Computed values

According to r²SCAN with HSE06 band edges, the O_P defect in Ga3AlP4 (I-42m) has a transition level above valence band (+1/0) of 1.38 eV, a transition level below conduction band (+1/0) of 0.91 eV, a transition level above valence band (0/-1) of 1.57 eV and a transition level below conduction band (0/-1) of 0.71 eV. According to HSE06, the H_i defect in AgCd2AlO4 (I-42m) has a transition level above valence band (+1/0) of 1.34 eV and a transition level below conduction band (+1/0) of 0.02 eV. According to r²SCAN with HSE06 band edges, Li on Sr's site in Sr2TiO(PO4)2 (Cc) (site 4a at 0 0.38 0.5) (remark: further charges may be stable) has a transition level above valence band (0/-1) of 1.37 eV and a transition level below conduction band (0/-1) of 3.16 eV. According to HSE06, the F_O defect in tetragonal BaWO4 has a transition level above valence band (+1/0) of 4.23 eV, a transition level below conduction band (+1/0) of 2.09 eV, a transition level above valence band (0/-1) of 5.11 eV and a transition level below conduction band (0/-1) of 1.21 eV. According to PBE0, C on O's site next to Zr on Al's site in α-Al2O3 (R-3c) (remark: C_O–Zr_Al(+4) may not be converged; the host may rearrange around C_O–Zr_Al(+4)) has a transition level above valence band (+4/+3) of 1.93 eV. According to r²SCAN with HSE06 band edges, the Li_i defect in Sc2S3 (Fddd) has a transition level above valence band (+1/0) of 1.97 eV and a transition level below conduction band (+1/0) of 0.02 eV. According to r²SCAN with HSE06 band edges, Cl on O's site in CaMg(AsO4)F (C2/c) (site 8f at 0.18 0.44 0.92) has a transition level above valence band (+1/-1) of 4.07 eV and a transition level below conduction band (+1/-1) of 2.24 eV. At the DD-RSH-CAM level, the Mg_i defect in rutile TiO2 (remark: further charges may be stable) shows a transition level above valence band (+2/+1) of 3.32 eV and a transition level below conduction band (+2/+1) of 0.75 eV. At the r²SCAN with HSE06 band edges level, the As_Si defect in BaSiF6 (R-3m) (remark: further charges may be stable) shows a transition level above valence band (0/-1) of 5.45 eV, a transition level below conduction band (0/-1) of 4.71 eV, a transition level above valence band (-1/-3) of 8.73 eV and a transition level below conduction band (-1/-3) of 1.43 eV. At the HSE06 level, the V_Se defect in kesterite-type Ag2ZnGeSe4 (remark: further charges may be stable) shows a transition level above valence band (+2/0) of 0.38 eV and a transition level below conduction band (+2/0) of 0.88 eV. According to r²SCAN with HSE06 band edges, Mg on La's site in LaZnPO (P4/nmm) has a transition level above valence band (0/-1) of 0.02 eV and a transition level below conduction band (0/-1) of 1.42 eV. At the r²SCAN with HSE06 band edges level, the Li_Mg defect in Cu2MgSiS4 (Pmn2_1) shows a transition level above valence band (0/-1) of 0.21 eV and a transition level below conduction band (0/-1) of 2.85 eV. According to r²SCAN with HSE06 band edges, the H_i defect in orthorhombic MgSnN2 has a transition level above valence band (+1/0) of 2.24 eV and a transition level below conduction band (+1/0) of 0.03 eV. According to r²SCAN with HSE06 band edges, the Lu_i defect in orthorhombic LaLuO3 has a transition level above valence band (0/-1) of 5.11 eV and a transition level below conduction band (0/-1) of 1.25 eV. According to HSE06, the (N_i–N_i) defect complex in monoclinic HfO2 (P2_1/c) has a transition level above valence band (+4/+2) of 1.02 eV, a transition level below conduction band (+4/+2) of 4.67 eV, a transition level above valence band (+2/0) of 1.90 eV, a transition level below conduction band (+2/0) of 3.78 eV, a transition level above valence band (0/-1) of 3.33 eV and a transition level below conduction band (0/-1) of 2.36 eV. According to r2SCAN, the (Bi_Ge–V_Ge) defect complex in diamond-cubic Ge (Fd-3m) has a transition level above valence band (-1/-2) of 0.24 eV. At the r²SCAN+rVV10 with HSE06 band edges level, interstitial Sb in CsSbH2Cl8 (P-1) (remark: further charges may be stable) shows a transition level above valence band (+3/+2) of 0.59 eV, a transition level below conduction band (+3/+2) of 2.81 eV, a transition level above valence band (+2/+1) of 1.27 eV, a transition level below conduction band (+2/+1) of 2.13 eV, a transition level above valence band (+1/0) of 1.97 eV and a transition level below conduction band (+1/0) of 1.43 eV. At the r²SCAN with HSE06 band edges level, interstitial H in BeAl2SiN4 (I-42m) shows a transition level above valence band (+1/-1) of 3.70 eV and a transition level below conduction band (+1/-1) of 0.98 eV. At the PBE0 level, B on Si's site next to Si on Hf's site in HfSiO4 (I41/amd) (remark: the host may rearrange around B_Si–Si_Hf(+2)) shows a transition level above valence band (+2/0) of 0.88 eV. At the HSE06 level, the Sb_Sn defect in SrZnSn(PO4)2 (P-1) shows a transition level above valence band (+1/-1) of 2.91 eV and a transition level below conduction band (+1/-1) of 1.62 eV. According to r²SCAN+rVV10 with HSE06 band edges, Mn on Ta's site in Tl3Cu3Ta2S8 (C2) has a transition level above valence band (0/-1) of 1.28 eV, a transition level below conduction band (0/-1) of 1.34 eV, a transition level above valence band (-1/-2) of 1.54 eV and a transition level below conduction band (-1/-2) of 1.08 eV. At the HSE06 level, the N_S defect in ZnP2S6 (C2/c) (site 8f at 0.15 0.44 0.58) (remark: further charges may be stable) shows a transition level above valence band (0/-1) of 0.52 eV and a transition level below conduction band (0/-1) of 2.53 eV. At the DD-RSH-CAM level, the Nb_Ti defect in BaTiO3 (C222_1) (site 4a at 0.03 0 0) (remark: further charges may be stable) shows a transition level above valence band (+1/0) of 4.17 eV. According to HSE06, the H_i defect in BaZrO3 (R-3c) has a transition level above valence band (+1/-1) of 3.98 eV and a transition level below conduction band (+1/-1) of 0.72 eV.